According to GGA-PBEsol, Ca<sub>3</sub>La<sub>3</sub>Sn<sub>2</sub> (No. 47) (biaxially strained by -3% in the (001) plane) has a longest La–neighbour distance in the first coordination sphere of 3.576 Å and a (001) out-of-plane strain of 2.041 %.